r²SCAN predicts that Ti4GaAl intermetallic in C2/m has a cell volume of 195.1 Å³ and a number of formula units Z of 2.
PET-OMAD-S (machine-learned potential) gives Sc4Mn7Al intermetallic in P-3m1 a cell volume (12 atoms) of 165.5 Å³.
non-SCC DFTB (tight binding) predicts that SiO2 in P6_322 has a cell volume of 176.8 Å³ and a number of atoms in the cell of 12.
r²SCAN gives the titanium indium bismuth arsenide Ti15In6BiAs2 in Fmmm a cell volume of 1708 Å³ and a number of formula units Z of 4.
rev-vdW-DF2 predicts that GeSb2SeTe3 in R3m has a cell volume (hexagonal axes) of 627.9 Å³ and a number of formula units Z of 3.
r²SCAN gives Y3CoZn2 intermetallic in P4/mmm a cell volume of 129.8 Å³ and a number of formula units Z of 1.
GGA-PBEsol predicts that the hafnium chromium nitride Hf2CrN3 in Immm has a cell volume of 127.2 Å³, a number of formula units Z of 2 and a volume per atom of 10.60 Å³.
WC gives CaYCuGa intermetallic in F-43m a cell volume (Z = 4) of 343.0 Å³.
r²SCAN gives the barium cobalt ruthenium silicide BaCo8RuSi4 in I4/mcm a cell volume (56 atoms) of 733.6 Å³ and a volume per atom of 13.10 Å³.
r²SCAN predicts that the nickel silicide NiSi2 in Pnnm has a cell volume (6 atoms) of 80.76 Å³.
HSEsol predicts that VNi5 intermetallic in C2/m has a cell volume (12 atoms) of 124.1 Å³ and a volume per atom of 10.34 Å³.
CHGNet 0.3.0 (machine-learned potential) gives WNBr in Cmmm a cell volume (Z = 4) of 209.8 Å³.